Simulation summary

Cs6AlAs3 (P2_1/m) was studied in r2SCAN+rVV10, where its E(VB) − E(VB−1) equals 0.01 eV.

Within r2SCAN, BeCdSi2P4 (I-4) is found to have an E(VB) − E(VB−1) of 0.00 eV.

Within r2SCAN, Sr14Nb6O29 (P1) is found to have an E(VB) − E(VB−1) of 0.07 eV.

C2HAg2ClN2S2 (P2_1/c) was studied in r2SCAN+rVV10, where its E(VB) − E(VB−1) equals 0.00 eV.

Within r2SCAN+rVV10, K2BaHgSb2 (Pmc2_1) is found to have an E(VB) − E(VB−1) of 0.02 eV.

Within r2SCAN+rVV10, C8H7N5O2 (P-1) is found to have an E(VB) − E(VB−1) of 0.19 eV.

Within r2SCAN, SrPdP6 (C2/m) is found to have an E(VB) − E(VB−1) of 0.66 eV.

low tridymite (silicon(IV) oxide) (Cc) was studied in r2SCAN, where its E(VB) − E(VB−1) equals 0.00 eV.

Within r2SCAN, Ba3Ge6O12N2 (P-3) is found to have an E(VB) − E(VB−1) of 0.01 eV.

Na4ZnO3 (Cc) was studied in r2SCAN, where its E(VB) − E(VB−1) equals 0.00 eV.

BaBe2(BO3)2 (Fddd) was studied in r2SCAN, where its E(VB) − E(VB−1) equals 0.00 eV.

Within r2SCAN+rVV10, K3CeBr7 (Cm) is found to have an E(VB) − E(VB−1) of 0.45 eV.

Rb2Mo2O7 (rubidium dimolybdate) (P-1) was studied in r2SCAN, where its E(VB) − E(VB−1) equals 0.00 eV.

Na4AgF5 (Immm) was studied in r2SCAN, where its E(VB) − E(VB−1) equals 0.63 eV.

Na2Sr3PbO6 (C2/m) was studied in r2SCAN, where its E(VB) − E(VB−1) equals 0.00 eV.

SiS2 (silicon(IV) sulfide) (Pna2_1) was studied in r2SCAN, where its E(VB) − E(VB−1) equals 0.00 eV.

Cs3AgCr2O8 (P-3m1) was studied in r2SCAN, where its E(VB) − E(VB−1) equals 0.00 eV.

TlBa2LaSe4 (P2/m) was studied in r2SCAN+rVV10, where its E(VB) − E(VB−1) equals 0.82 eV.

AgHgBrF2 (P2_1/m) was studied in r2SCAN+rVV10, where its E(VB) − E(VB−1) equals 0.14 eV.

C11H10O2 (P-1) was studied in r2SCAN+rVV10, where its E(VB) − E(VB−1) equals 0.61 eV.

LiBaLuSe3 (Cmcm) was studied in r2SCAN+rVV10, where its E(VB) − E(VB−1) equals 0.00 eV.

Within r2SCAN+rVV10, C14H11FN2O3 (Cc) is found to have an E(VB) − E(VB−1) of 0.00 eV.

Within r2SCAN+rVV10, Na2In2Te3Se (C2) is found to have an E(VB) − E(VB−1) of 0.34 eV.

K3Tl(SeO4)2 (P-3m1) was studied in r2SCAN, where its E(VB) − E(VB−1) equals 0.51 eV.

NaTl2IrF6 (Fm-3m) was studied in r2SCAN, where its E(VB) − E(VB−1) equals 0.00 eV.

Within r2SCAN+rVV10, Ag2GeBr4 (Fdd2) is found to have an E(VB) − E(VB−1) of 0.00 eV.

Ra2OIF (C2/m) was studied in r2SCAN+rVV10, where its E(VB) − E(VB−1) equals 0.00 eV.

LaZn3Sb3 (P6_3/mmc) was studied in r2SCAN+rVV10, where its E(VB) − E(VB−1) equals 0.00 eV.

Within r2SCAN+U, SrNiO3 (strontium nickelate) (P6_3mc) is found to have an E(VB) − E(VB−1) of 0.29 eV.

Within r2SCAN, FeSbS (P2_1/c) is found to have an E(VB) − E(VB−1) of 0.00 eV.

C5H6BrClN4 (C2/c) was studied in r2SCAN+rVV10, where its E(VB) − E(VB−1) equals 0.00 eV.

Al(OH)2Br·2H2O (C2/c) was studied in r2SCAN+rVV10, where its E(VB) − E(VB−1) equals 0.00 eV.